According to GGA-PBEsol, FeAs (P63/mmc) (remark: not the ground state) has a total magnetic moment of 0.83 μB/formula unit. At the vdW-DF-cx level, Ca₃Bi₂Br₆ (No. 166) shows a total magnetic moment of 0.00 μB/formula unit. According to r²SCAN+U, GdCrRuO₆ (No. 9) has a total magnetic moment of 0.00 μB/formula unit. At the r²SCAN level, KCl2 (R-3m) shows a total magnetic moment of 0.00 μB/formula unit.